* Rh3InGa2 in P4/mmm: r2SCAN meta-GGA colour CIELAB (L*) 75, colour CIELAB (a*) 1, colour CIELAB (b*) 2, colour CIELAB (C*) 2
* GeLaZr in I4/mmm: r2SCAN meta-GGA colour CIELAB (L*) 73, colour CIELAB (a*) 3, colour CIELAB (b*) 3, colour CIELAB (C*) 4
* Ba₂In₃Pt₄Sb in P4̄m2: r2SCAN meta-GGA colour CIELAB (L*) 82, colour CIELAB (a*) 0.00, colour CIELAB (b*) 14, colour CIELAB (C*) 14
* BiCa₂Ge₂ in P4/mbm: r²SCAN+rVV10 colour CIELAB (L*) 79, colour CIELAB (a*) -7, colour CIELAB (b*) 2, colour CIELAB (C*) 7
* HfMgSc₄ in P4/mmm: r2SCAN meta-GGA colour CIELAB (L*) 77, colour CIELAB (a*) -1, colour CIELAB (b*) 6, colour CIELAB (C*) 6
* Ge₂Sr in P6₃mc: r2SCAN meta-GGA colour CIELAB (L*) 73, colour CIELAB (a*) 1, colour CIELAB (b*) -5, colour CIELAB (C*) 5
* InMg₂Zn in P4/mmm: r2SCAN meta-GGA colour CIELAB (L*) 91, colour CIELAB (a*) -3, colour CIELAB (b*) -3, colour CIELAB (C*) 4
* Al₂Pd₅Zn in Pbam: r2SCAN meta-GGA colour CIELAB (L*) 84, colour CIELAB (a*) 0.00, colour CIELAB (b*) 7, colour CIELAB (C*) 7
* SSc₃Te in P2₁/m: r2SCAN meta-GGA colour CIELAB (L*) 72, colour CIELAB (a*) 0.00, colour CIELAB (b*) 9, colour CIELAB (C*) 9
* CaPt₃Y₂ in P4/mmm: r2SCAN meta-GGA colour CIELAB (L*) 80, colour CIELAB (a*) 2, colour CIELAB (b*) 16, colour CIELAB (C*) 16
* CaSc5Bi6 in C2/m: r²SCAN+rVV10 colour CIELAB (L*) 72, colour CIELAB (a*) -1, colour CIELAB (b*) -1, colour CIELAB (C*) 1
* Fe₂NdSi₂ in I4/mmm: r2SCAN meta-GGA colour CIELAB (L*) 71, colour CIELAB (a*) 2, colour CIELAB (b*) 2, colour CIELAB (C*) 2